Calculated properties

GeSc2STe3 in R3m by r²SCAN+rVV10 -> cell volume per atom 26.1 Å³/atom
Mg-Rh-Cu compound Mg₆Rh₂Cu in P3̄m1 by DFT-r2SCAN -> average Mg Bader charge 1.48 e, average Rh Bader charge -3.73 e, average Cu Bader charge -1.42 e
Ag2GeS3 in Cc by DFT-r2SCAN -> bulk modulus K 56 GPa
KNa₂YSi₆O₁₅ in Imma, Dy(Na) by r²SCAN with HSE06 band edges (remark: further charges may be stable) -> zero-phonon line energy E_ZPL for capture of a hole by the defect with charge 0 5.65 eV, relaxation energy for hole capture in charge state 0 1.94 eV, mean phonon energy of the q → q + 1 hole-capture transition with q = 0 65 meV, classical nonradiative hole-trapping barrier (defect charge 0 before capture) 1.77 eV, peak emission energy E_em for hole capture at charge 0 (if radiative) 3.70 eV, emission bandwidth at room temperature for hole capture by a center of charge 0 0.91 eV
Be4As2Te in I-4m2 by DFT-r2SCAN -> bulk modulus K 75 GPa
vanadium copper nitride (V₃Cu₂N) in P4₁32 by DFT-r2SCAN -> optical dielectric constant (real part, 633 nm) -1.3, Im(ε) at 633 nm 30
BaIn₂(P₂O₇)₂ in C2/c, temperature: 600 K by DFT-r2SCAN -> phonon thermal conductivity in the a direction inside one 100 nm grain 1.1 W m⁻¹ K⁻¹, b-axis lattice thermal conductivity of a single 100 nm grain 0.70 W m⁻¹ K⁻¹, κ_L along c in a single 100 nm grain 0.99 W m⁻¹ K⁻¹
Hf-Pd-Ga compound HfPdGa in P6̄2c by DFT-r2SCAN -> elastic modulus c11 255 GPa, elastic modulus c12 111 GPa, elastic modulus c13 121 GPa, elastic modulus c33 211 GPa, elastic modulus c44 89.2 GPa